DFT results

We ran r2SCAN on half-Heusler HfPtSn and found that its cell volume (Z = 4) is 254.6 Å³.

When SnCN$_{2}$ in R-3m is calculated with PBEsol, the cell volume (hexagonal axes, Z = 3) is 190.6 Å³.

When B33 ZrNi is calculated with PET-OMATPES (a learned potential that was trained on r2SCAN), at its own relaxed structure and not DFT's, the cell volume is 132.4 Å³ and the number of atoms in the cell is 8.

We ran r2SCAN on Rh$_{2}$Sn$_{6}$Ge in P6$_{3}$/mmc and found that its cell volume (Z = 2) is 424.1 Å³ and its volume per atom is 23.56 Å³.

We ran MS0 on IrNiGe$_{4}$ in P4/mmm and found that its cell volume (Z = 1) is 95.60 Å³.

We ran SevenNet-l3i5 (machine-learned potential) on Si and found that its cell volume is 163.4 Å³ and its number of atoms in the cell is 8.

When Ag$_{3}$Na$_{5}$O$_{4}$ in I4/mmm is calculated with PBE, the cell volume (24 atoms) is 394.8 Å³.

When InTlF6 in R-3 is calculated with HSE06, the cell volume (hexagonal axes) is 399.9 Å³, the number of formula units Z is 3 and the volume per atom is 16.66 Å³.

We ran PBEsol on ZrSi$_{2}$N$_{4}$ in Pm and found that its cell volume (14 atoms) is 172.4 Å³.

We ran r2SCAN+U on CaV$_{3}$O$_{7}$ in Pnma and found that its cell volume (44 atoms) is 573.3 Å³.

We ran r2SCAN+rVV10 on TlAlS$_{2}$ in C2/c and found that its cell volume (Z = 16) is 1569 Å³ and its volume per atom is 24.51 Å³.

When BaPb$_{2}$Ti$_{2}$O$_{7}$ in Imm2 is calculated with r2SCAN, the cell volume (24 atoms) is 339.8 Å³.